With r2SCAN+rVV10 and r2SCAN, we obtain for orthorhombic MgSb₂Sr₂ (Cmc2₁) (remark: signs depend on the cell's orientation) a d15 coefficient of -0.5 pC/N, a d24 coefficient of -11.7 pC/N, a d31 coefficient of -2.2 pC/N, a d32 coefficient of -15.7 pC/N and a d33 coefficient of 26.1 pC/N.